First-principles data

With r2SCAN, we obtain for CsPbBiF6 in P-1 (gap: HSE06, wavelength: 589, thickness: 500) a calculated Kane parameter Ep for the transition across the lowest direct bandgap of 0.00 eV.
Calculations on zinc-blende GaP in F-43m (carriers: holes) with full matrix elements in PBEsol, on HSE06's bands yield a mobility of holes computed using the full matrix elements of 270 cm²/Vs.
Calculations on Mg2Ga2O5 in No. 4 with r2SCAN yield a mean atomic volume of 13.2 Å^3/atom.
With HSE06, we obtain for BaPbAu4S4 in No. 5 a calculated smallest direct band-gap energy Eg,dir of 2.75 eV.